| crystal | space group | functional | result |
|---|---|---|---|
| Ni3In2S2 | R-3m | DFT (PBEsol) | unit cell volume (hexagonal axes, Z = 3) 328.2 Å³ |
| Hf<sub>2</sub>WTi<sub>2</sub>C<sub>5</sub> | R3m | DFT (PBEsol) | unit-cell volume (hexagonal axes) 326.0 Å³; number of atoms in the cell 30 |